DFT results

r2SCAN run on SrMg₃TiN₄ [I4₁/a] finished: convex hull distance ΔE_hull = 0.0 meV atom⁻¹, cohesion energy = 4.68 eV/atom, mass density = 3.65 g/cm³
r2SCAN+U run on Li₂MnAlO₄ [P2₁/c] finished: convex hull distance ΔE_hull = 61 meV atom⁻¹, mass density = 3.39 g/cm³
r2SCAN run on Li3YBi2S6 [C2/m] finished: convex hull distance ΔE_hull = 2 meV atom⁻¹, cohesion energy = 3.87 eV/atom, mass density = 4.70 g/cm³, formation enthalpy with spin-orbit coupling = -1.210 eV/atom
r2SCAN+U run on manganese(III) metaphosphate (MnP₃O₉) [P1̄] finished: convex hull distance ΔE_hull = 53 meV atom⁻¹, mass density = 2.97 g/cm³
r2SCAN+U run on K₃PuF₆ [P2₁/c] finished: convex hull distance ΔE_hull = 39 meV atom⁻¹, mass density = 4.06 g/cm³
r2SCAN+rVV10 run on Cs₂Sn₂O₃ [Pnma] finished: convex hull distance ΔE_hull = 0.0 meV atom⁻¹, cohesion energy = 4.06 eV/atom, mass density = 4.99 g/cm³, formation enthalpy with spin-orbit coupling = -1.626 eV/atom [measured: density 4.84 g/cm³ (orthorhombic)]
r2SCAN+U run on RbCrMo₂O₈ [P3̄] finished: convex hull distance ΔE_hull = 0.0 meV atom⁻¹, mass density = 3.76 g/cm³
r2SCAN+U run on BiVO₃ [P2₁/c] finished: convex hull distance ΔE_hull = 57 meV atom⁻¹, mass density = 8.51 g/cm³, formation enthalpy with spin-orbit coupling = -1.829 eV/atom
r2SCAN run on Rb₂AgSc₃F₁₂ [R3̄m] finished: convex hull distance ΔE_hull = 48 meV atom⁻¹, cohesion energy = 5.14 eV/atom, mass density = 3.43 g/cm³
r2SCAN run on AgSiBO₄ [I4̄] finished: convex hull distance ΔE_hull = 40 meV atom⁻¹, cohesion energy = 5.80 eV/atom, mass density = 4.46 g/cm³
r2SCAN run on Ca₃PdAs₂ [Pnma] finished: convex hull distance ΔE_hull = 0.0 meV atom⁻¹, cohesion energy = 3.90 eV/atom, mass density = 4.32 g/cm³
r2SCAN+rVV10 run on Fr2Mg2Po3 [C2/m] finished: convex hull distance ΔE_hull = 45 meV atom⁻¹, mass density = 6.09 g/cm³, formation enthalpy with spin-orbit coupling = -0.876 eV/atom
r2SCAN run on YAg₃Sc₂S₆ [C2/m] finished: convex hull distance ΔE_hull = 31 meV atom⁻¹, cohesion energy = 4.65 eV/atom, mass density = 4.45 g/cm³
r2SCAN+rVV10 run on Cs₃LaBi₂O₆ [P3̄m1] finished: convex hull distance ΔE_hull = 0.0 meV atom⁻¹, cohesion energy = 4.41 eV/atom, mass density = 6.20 g/cm³, formation enthalpy with spin-orbit coupling = -1.959 eV/atom
r2SCAN run on AlCrSe3 [Pnma] finished: convex hull distance ΔE_hull = 0.0 meV atom⁻¹, cohesion energy = 3.88 eV/atom, mass density = 4.38 g/cm³
r2SCAN+U run on BiNiIrO₆ [P4₂nm] finished: convex hull distance ΔE_hull = 9 meV atom⁻¹, mass density = 8.80 g/cm³, formation enthalpy with spin-orbit coupling = -1.017 eV/atom